## Ge$_{3}$SeS$_{2}$ in P2$_{1}$/m, point defect Se$_{\mathrm{Ge}}$, site 2e at 0.34 0.25 0.83
HSE06 results
remark: further charges may be stable
(0/2-) CTL above the VBM: 0.32 eV
(0/2-) CTL below the CBM: 0.58 eV

## monoclinic HfO$_{2}$, In$_{\mathrm{Hf}}$-Sc$_{\mathrm{Hf}}$
PBE0 results
(0/1-) CTL above the VBM: 0.97 eV
(1-/2-) CTL above the VBM: 1.30 eV

## cubic SrTiO3 in Pm-3m, N on O's site
r²SCAN with HSE06 band edges results
remark: The perfect crystal gains by a distortion that a defect or a carrier set off in another calculation, so it is probably unstable at 0 K, and these numbers are for the undistorted form
(3+/2+) CTL above the VBM: 1.09 eV
(3+/2+) CTL below the CBM: 2.25 eV

## 2H-WSe2 in P63/mmc, In on W's site
DD-RSH-CAM results
remark: further charges may be stable
(0/1-) CTL above the VBM: 0.67 eV
(0/1-) CTL below the CBM: 0.85 eV

## cadmium zinc selenide (CdZn$_{7}$Se$_{8}$) in F$\bar{4}$3m, point defect N$_{\mathrm{Se}}$, site 16e at 0.87 0.87 0.87
r²SCAN with HSE06 band edges results
(0/1-) CTL above the VBM: 0.12 eV
(0/1-) CTL below the CBM: 2.09 eV

## wurtzite AlN, B$_{\mathrm{Al}}$-v$_{\mathrm{N}}$
HSE06 results
remark: B_Al–v_N can rearrange into a lower defect
(0/1-) CTL above the VBM: 4.75 eV
(0/1-) CTL below the CBM: 0.85 eV

## Rh$_{2}$O$_{3}$(II), point defect Rh$_{\mathrm{i}}$
HSE06 results
(0/1-) CTL above the VBM: 2.50 eV
(0/1-) CTL below the CBM: 0.04 eV

## defect chalcopyrite ZnGa$_{2}$S$_{4}$ in I$\bar{4}$, point defect v$_{\mathrm{Ga}}$, site 2b at 0 0 0.5
HSE06 results
remark: further charges may be stable
(3+/2+) CTL above the VBM: 0.49 eV
(3+/2+) CTL below the CBM: 3.05 eV
(2+/1+) CTL above the VBM: 0.75 eV
(2+/1+) CTL below the CBM: 2.79 eV

## MgBeO2 in Pna21, O vacancy, site 4a at 0.11 0.15 0.43
DD-RSH-CAM results
remark: further charges may be stable
(2+/1+) CTL above the VBM: 4.79 eV
(2+/1+) CTL below the CBM: 3.90 eV
(1+/0) CTL above the VBM: 5.65 eV
(1+/0) CTL below the CBM: 3.05 eV

## LaBi3Se6 in P21/m, interstitial H
HSE06 results
(1+/1-) CTL above the VBM: 1.15 eV
(1+/1-) CTL below the CBM: 0.42 eV

## quartz (SiO$_{2}$) in P3$_{2}$21, C$_{\mathrm{Si}}$-v$_{\mathrm{Si}}$
PBE0 results
remark: C_Si–v_Si(-3) may not be converged; C_Si–v_Si(-4) may not be converged; C_Si–v_Si can rearrange into a lower defect
(3-/4-) CTL above the VBM: 5.97 eV

## AgBSe$_{2}$ in I$\bar{4}$2d, point defect Be$_{\mathrm{B}}$
r²SCAN with HSE06 band edges results
(0/1-) CTL above the VBM: 0.06 eV
(0/1-) CTL below the CBM: 2.56 eV

## Dy$_{2}$OS$_{2}$ in Pnma, point defect O$_{\mathrm{i}}$
HSE06 results
remark: further charges may be stable; 4f levels left out
(0/2-) CTL above the VBM: 2.19 eV
(0/2-) CTL below the CBM: 0.94 eV

## lithium tantalum niobium oxide (Li$_{4}$Ta$_{3}$NbO$_{12}$) in R3, point defect H$_{\mathrm{i}}$
HSE06 results
(1+/0) CTL above the VBM: 4.33 eV
(1+/0) CTL below the CBM: 0.86 eV
(0/1-) CTL above the VBM: 4.74 eV
(0/1-) CTL below the CBM: 0.45 eV

## 2H-barium nickel trioxide, Ba_Ni
r²SCAN with HSE06 band edges results
(1-/2-) CTL above the VBM: 2.80 eV
(1-/2-) CTL below the CBM: 0.45 eV

## melt-quenched amorphous Hf$_{2}$Si$_{2}$N$_{2}$O$_{5}$, point defect Al$_{\mathrm{Si}}$, mean over sites
HSE06 results
remark: this method failed its lab check in oxides; a learned potential made the glass; the carrier often lies away from the defect
(0/1-) CTL above the VBM: 0.98 eV
(0/1-) CTL below the CBM: 3.41 eV